Calculated properties

Be on Ga's site next to Sn on Ga's site in wurtzite GaN (space group P63mc) was studied in HSE, where its total magnetic moment in charge state 0 equals 0 μB. Within HSE, a Si_Ga center in GaAlN2 (space group P3m1, trigonal) is found to have a (0/1+) defect level above the top of the valence band of 4.17 eV and a (0/1+) defect level below the bottom of the conduction band of 0.04 eV. Within r²SCAN, Ti2SiO (space group R3m, rhombohedral) (remark: without LO-TO splitting) is found to have a top zone-centre optical mode of 504 cm⁻¹. Electrons in Ba3Hf2O7 (space group I4/mmm) was studied in HSE06 + spin-orbit coupling, where its thermopower S with 1e+18 carriers/cm³ at 600 K equals -630 μV K⁻¹, its thermopower S with 1e+19 carriers/cm³ at 600 K equals -433 μV K⁻¹, its thermopower S with 1e+20 carriers/cm³ at 600 K equals -250 μV K⁻¹ and its thermopower S with 1e+21 carriers/cm³ at 600 K equals -98 μV K⁻¹. CsCoF3 (space group C2/m, monoclinic) was studied in r2SCAN+U, where its phonon contribution to the Helmholtz free energy (T = 50 K) equals 38 meV/atom, its phonon contribution to the Helmholtz free energy (T = 100 K) equals 34 meV/atom, its phonon contribution to the Helmholtz free energy (T = 200 K) equals 17 meV/atom, its phonon contribution to the Helmholtz free energy (T = 298 K) equals -11 meV/atom, its phonon contribution to the Helmholtz free energy (T = 600 K) equals -136 meV/atom and its phonon contribution to the Helmholtz free energy (T = 1000 K) equals -361 meV/atom. Ag2PtO3 (space group Cm) (temperature: 900, bands: hse06, carriers: electrons, doping: 19) was studied in AMSET without the carriers' screening of phonons (r2SCAN's bands fitted to HSE06's, with spin-orbit coupling), where its Seebeck coefficient calculated with AMSET at 900 K and an electron concentration of 10¹⁹ cm⁻³ equals -454 μV K⁻¹, its (S²σ)_max (n-type, T = 900 K, AMSET) equals 19.7 μW/(cm K²), its peak n-type thermoelectric power factor S²σ at 900 K along the most favorable axis, from AMSET equals 24.5 μW/(cm K²), its best-to-worst-axis S²σ ratio at 900 K from AMSET, at the electron concentration that maximizes the best-axis S²σ equals 2.0 and its peak n-type ZT at 900 K with an assumed lattice thermal conductivity equals 1.04. Within r2SCAN+rVV10, C5H5AgClN5O4 (space group P-1) is found to have an average Bader volume per Ag atom of 21.4 Å³, an average Bader volume per C atom of 7.9 Å³, an average Bader volume per O atom of 16.4 Å³, an average Bader volume per N atom of 13.0 Å³, an average Bader volume per H atom of 4.3 Å³ and an average Bader volume per Cl atom of 5.4 Å³. BaPb3Se4 (space group Cmmm, orthorhombic) (lattice fixed to that of BaPb3S4) was studied in HSE, where its calculated Eg equals 1.00 eV. Cs4AgBr3 (space group Cmmm, orthorhombic) was studied in r2SCAN+rVV10, where its ΔHf equals -1.45 eV/atom. Within r²SCAN, RbBiNb4O12 (space group R3, rhombohedral) is found to have a theoretical density of 5.63 g/cm³ and a cohesive energy of the solid of 6.07 eV/atom. Within r²SCAN, ScFeOs (space group Imma, orthorhombic) is found to have a CIELAB lightness of 80, a CIELAB a* (+ red, − green) of 0.00, a colour coordinate b* of 2 and a CIELAB chroma of 2. Within r2SCAN+rVV10 with HSE06 band edges, the cubic CdTe (110)/TiO2 (110) (P4_2/mnm) interface is found to have a hole barrier from CdTe into TiO2 of 2.48 eV and an electron barrier from TiO2 into CdTe of 0.396 eV. As measured, the interface of TiO2 with CdTe has a conduction band offset of 0.7 eV (CdTe's edge is the higher, from measured band energies plus literature band gaps, XPS and UPS).